Simulation summary

r²SCAN predicts that KNaGe2H6 (Pm) has a heat of formation of -0.1 eV atom⁻¹. r²SCAN+rVV10 gives ordered Hg$_{0.4}$Cd$_{0.6}$Se$_{0.2}$S$_{0.8}$ (I-4m2) a heat of formation of -0.6 eV atom⁻¹. r²SCAN+U gives Fe$_{2}$Mg$_{6}$Ni$_{3}$O$_{12}$ (C2/m) a heat of formation of -2.3 eV atom⁻¹. r²SCAN+rVV10 gives a chemically disordered alloy of CuAlS$_{1.5}$Te$_{0.5}$ (I-42d) a heat of formation of -0.8 eV atom⁻¹. PBEsol gives Ag$_{2}$Sr (Imma) a heat of formation of -0.3 eV atom⁻¹. r²SCAN predicts that tetragonal OPd (P4$_{2}$/mmc) has a heat of formation of -0.6 eV atom⁻¹. Experimentally, it has a formation enthalpy of -115.5 kJ/mol, or -0.5985 eV/atom (298.15 K). r²SCAN gives Ir$_{5}$Mo$_{2}$Pt (Amm2) a heat of formation of -0.3 eV atom⁻¹. HSE06 predicts that LaAs2 (P21/c) has a heat of formation of -1.2 eV atom⁻¹. r²SCAN predicts that CuKO$_{2}$Rb$_{4}$Se (P4/mmm) has a heat of formation of -1.2 eV atom⁻¹. r²SCAN gives AlFe$_{2}$Pt$_{3}$ (Cmmm) a heat of formation of -0.6 eV atom⁻¹. r²SCAN gives Ag$_{2}$F$_{6}$Li (P3) a heat of formation of -1.6 eV atom⁻¹. r²SCAN predicts that ordered Cs$_{0.5}$Rb$_{1.5}$S (P-4m2) has a heat of formation of -1.2 eV atom⁻¹. r²SCAN-L predicts that ordered Ca$_{3}$Mg$_{0.5}$Cd$_{1.5}$Ga (I4mm) has a heat of formation of -0.3 eV atom⁻¹. r²SCAN predicts that Fe$_{3}$GaSi$_{2}$ (P6/mmm) has a heat of formation of -0.2 eV atom⁻¹. r²SCAN gives Ba$_{2}$Ni$_{2}$Zn$_{7}$ (P-1) a heat of formation of -0.2 eV atom⁻¹. OFR2 predicts that Ag$_{2}$RuZr (P4/mmm) (remark: doubtful: it includes the strain energy of another functional's geometry) has a heat of formation of -0.1 eV atom⁻¹.